VWC (P3m1) by r2SCAN => average volume per atom 11.6 A^3/atom
KCaPO₄ (Pnma) by r2SCAN => average volume per atom 12.9 A^3/atom
Rh₇Tl (Fm3̄m) by WC => average volume per atom 14.6 A^3/atom
Be₂Hg₂ZnS₅ (I4̄m2) by PBEsol => average volume per atom 19.1 A^3/atom
half-Heusler TiCoSb (F-43m) by r2SCAN => average volume per atom 16.7 A^3/atom
TiTa₇ (Pm3̄) by r2SCAN => average volume per atom 18.2 A^3/atom
ZrTa₂O₆ (Pbcn) by HSE06 => average volume per atom 11.9 A^3/atom
Ag₆CdGa (P4/mmm) by WC => average volume per atom 16.9 A^3/atom